crystal & symmetry & functional & volume per atom [Å3/atom] \\
\hline
Ba5H2Se3F10 & P1 & r2SCAN+rVV10 & 18.3 \\